DFT results

Crystal  Symmetry  Case  Functional  Result
WMoSe4  P-6m2  rhenium replacing tungsten, in the growth that favours it most  r²SCAN+rVV10 with HSE06 band edges  charge-state +1 formation energy (EF at the VB maximum) -0.08 eV; charge-state 0 formation energy (EF at the VB maximum) 0.99 eV; charge-state -1 formation energy (EF at the VB maximum) 2.77 eV
CuCrSnSe4  Imma  (010) surface plane  DFT-r2SCAN  specific surface energy 0.52 J m⁻²
ZrPdZnAl  F-43m  -  DFT-r2SCAN  average interband ε₂ between 800 and 2500 nm 12
MgNi2TeO6  P21/c  at 300 K  r²SCAN+U  κph ∥ a 2.7 W/m-K; lattice contribution to the b-axis thermal conductivity 2.4 W/m-K; c-axis phonon thermal conductivity kph 2.3 W/m-K
LiOH(001) (P4/nmm)/Ca3BiN(100) (Pm-3m) heterostructure  -  -  r²SCAN+rVV10 with HSE06 band edges  valence band offset of the film with respect to the substrate -4.99 eV; conduction band offset of the film with respect to the substrate 0.49 eV
Ta2IrPd6  C2/m  -  DFT-r2SCAN  average Bader volume per Ta atom 12.8 Å³; average Bader volume per Ir atom 17.4 Å³; average Bader volume per Pd atom 15.7 Å³
TcBr3 (technetium(III) bromide)  Pmmn  -  r²SCAN+rVV10 and PBEsol+U  static dielectric constant κ 6.1
MgPdF6  P-31c  conduction electrons  HSE06 + spin-orbit coupling  peak thermoelectric power factor per relaxation time at 300 K 23 ×10¹⁰ W/(m K² s); peak thermoelectric power factor per relaxation time at 600 K 33 ×10¹⁰ W/(m K² s); peak thermoelectric power factor per relaxation time at 900 K 33 ×10¹⁰ W/(m K² s)